* MgCd2ZnS4 [P-42m]: DFT-PBEsol cell volume V (8 atoms) 181.5 Å³
* Cs2Fe(SO4)F2 [No. 2]: r2SCAN+U cell volume V (Z = 2) 409.8 Å³, volume per atom 20.49 Å³
* Hf2TiN3 [No. 10]: DFT-PBE cell volume V (Z = 2) 132.9 Å³, volume per atom 11.07 Å³
* Ca [Im-3m]: DFT (LDA) cell volume V 74.90 Å³, number of atoms in the cell 2
* Cu6Ga [No. 166]: PET-OMAD-S (machine-learned potential) cell volume V (hexagonal axes, Z = 3) 247.2 Å³
* Rb2AgAuSe2 [No. 187]: r2SCAN+D3(BJ) cell volume V 172.5 Å³, number of atoms in the cell 6, volume per atom 28.75 Å³
* Pb2SSe [No. 123]: DFT (LDA) cell volume V 103.3 Å³, number of formula units Z 1, volume per atom 25.82 Å³
* GdSc3In2N6 [No. 156]: SOGGA cell volume V 146.1 Å³, number of formula units Z 1
* NbMoSe2Te2 [P-6m2]: PBE+D3(BJ) cell volume V (Z = 1) 133.8 Å³
* Ba6SnO8 [Fm-3m]: rigid-ion Morse (force field) cell volume V 1254 Å³, number of atoms in the cell 60
* Tm2Rh3Cu [R-3m]: DFT-r2SCAN cell volume V (hexagonal axes, 18 atoms) 301.0 Å³
* GaAl2NP2 [No. 156]: PET-MAD-S 1.6 (machine-learned potential) cell volume V 101.4 Å³, number of formula units Z 1, volume per atom 16.90 Å³
* rock-salt InSb: DFT (LDA) cell volume V (8 atoms) 214.4 Å³
* wurtzite InN [P63mc]: GFN1-xTB (tight binding) cell volume V 69.66 Å³, number of atoms in the cell 4
* Ni6Al7In2 [No. 146]: DFT-PBE cell volume V (hexagonal axes) 666.7 Å³, number of formula units Z 3
* Be12Si8BAsO24 [No. 215]: DFT-r2SCAN cell volume V (Z = 1) 437.5 Å³
* U2OsC2 [No. 139]: DFT-r2SCAN (remark: doubtful) cell volume V 150.0 Å³, number of atoms in the cell 10, volume per atom 15.00 Å³
* Mg2Pd3Au [No. 65]: DFT-r2SCAN cell volume V 190.8 Å³, number of atoms in the cell 12, volume per atom 15.90 Å³
* LaPtGe [No. 59]: DFT-r2SCAN cell volume V (24 atoms) 523.2 Å³
* Hg3S2Te [P3m1]: r2SCAN-L cell volume V (Z = 1) 178.7 Å³
* Sr2ZnMoO6 [No. 225]: DFT-PBE cell volume V 515.5 Å³, number of formula units Z 4, volume per atom 12.89 Å³
* hercynite (FeAl2O4): r2SCANh cell volume V 535.4 Å³, number of atoms in the cell 56, volume per atom 9.560 Å³
* ordered Hg0.2Cd0.8S [No. 160]: DFT-HSE06 cell volume V (hexagonal axes) 767.4 Å³, number of atoms in the cell 30
* SrZn(CO3)2 [No. 148]: DFT-r2SCAN cell volume V (hexagonal axes, Z = 3) 346.8 Å³